Calculated properties

NaCeIrH<sub>6</sub> (F-43m), 193Ir Mössbauer spectrum; DFT-r2SCAN; isomer shift against Ir metal (Ir): 0.25 mm/s
Ac<sub>2</sub>UO<sub>6</sub> (Immm); DFT-r2SCAN; distance to the next valence band: 0.14 eV
beta-indium monoselenide (0001) surface (P6<sub>3</sub>/mmc); DFT-r2SCAN; surface ionization energy: 5.95 eV
ordered In<sub>0.5</sub>Ga<sub>0.5</sub>N (Pmc2<sub>1</sub>); DFT-r2SCAN; elastic constant (C11): 274 GPa; elastic constant (C12): 116 GPa; elastic constant (C13): 92.3 GPa; elastic constant (C22): 283 GPa; elastic constant (C23): 102 GPa; elastic constant (C33): 306 GPa
Ba2BN2F (Pnma), at 300 K; DFT-r2SCAN; frequency below which heat is carried in 100 nm grains (90%): 107 cm-1
SrRh2Cu4 (I4/mmm); DFT-r2SCAN; elastic constant (C11): 173 GPa; elastic constant (C12): 111 GPa; elastic constant (C13): 88.1 GPa; elastic constant (C33): 240 GPa; elastic constant (C44): 41.6 GPa; elastic constant (C66): 66.2 GPa
Ti<sub>2</sub>NbBi (110) surface (P4/mmm), Ti<sub>2</sub>NbBi termination above Ti<sub>2</sub>NbBi; DFT-r2SCAN; surface energy: 1.24 J/m²
zinc blende gallium arsenide (F-43m); PBEsol, with HSE06's band energies; acoustic phonons' share of the electrons' resistance, to the nearest 5%: 15 %; momentum relaxation time of electrons: 520 fs; electron mobility from full matrix elements, along the best axis: 13000 cm²/(V s); size of the Seebeck coefficient with 10¹⁸ electrons per cm³, by that model: 130 μV/K; electrons' density-of-states mass on HSE06's bands: 0.06 mₑ; acoustic phonons' share of the holes' resistance, to the nearest 5%: 25 %